First-principles data

Within optB88-vdW, Ge at the Sn position in Ni$_2$SnAs (Pmmn, no. 59) (1 out of 8) (remark: doubtful: it includes the strain energy of another functional's geometry) is found to have a substitution energy of 0.00 eV.